[DFT (r2SCAN)] cubic intermetallic LiZrRhPt (space group F-43m): volume of the unit cell (Z = 4) = 249.8 Å³
[DFT (r2SCAN)] tetragonal intermetallic Ta₈Re₄Au₃ (space group I4/mmm): volume of the unit cell (Z = 2) = 505.2 Å³
[DFT (r2SCAN)] trigonal LaMnFeCrN₄ (space group P3₂): volume of the unit cell (Z = 3) = 308.4 Å³, volume per atom = 12.85 Å³
[hybrid DFT (HSE06)] OsAsSe (space group P21/c): volume of the unit cell = 210.1 Å³, number of formula units Z = 4, volume per atom = 17.50 Å³
[r2SCAN+U] monoclinic lanthanum manganese gallium oxide (La₂MnGaO₆) (space group P2₁/c): volume of the unit cell (20 atoms) = 241.2 Å³, volume per atom = 12.06 Å³
[hybrid DFT (HSE06)] monoclinic YScTa₂Ir₄P₄ (space group Pm): volume of the unit cell (Z = 1) = 212.3 Å³
[r2SCAN+rVV10] monoclinic MoGeAs (space group C2/m): volume of the unit cell = 200.5 Å³, number of formula units Z = 4
[r2SCANh] LaFeO₃ perovskite (space group Pnma): volume of the unit cell = 241.6 Å³, number of formula units Z = 4
[vdW-DF2] orthorhombic zirconium hafnium titanium oxide (Zr₂Hf₃TiO₂) (space group Imm2): volume of the unit cell = 284.4 Å³, number of formula units Z = 2
[DFT (PBEsol)] rhombohedral barium lutetium oxide (Ba₃Lu₄O₉) (space group R3): volume of the unit cell (hexagonal axes) = 761.1 Å³, number of formula units Z = 3, volume per atom = 15.86 Å³
[CHGNet 0.3.0 (machine-learned potential)] hexagonal intermetallic CoSn (space group P6₃/mmc): volume of the unit cell = 67.73 Å³, number of formula units Z = 2
[r2SCAN+rVV10] orthorhombic BeHg₃Se₂Te₂ (space group Pmm2): volume of the unit cell = 227.4 Å³, number of atoms in the cell = 8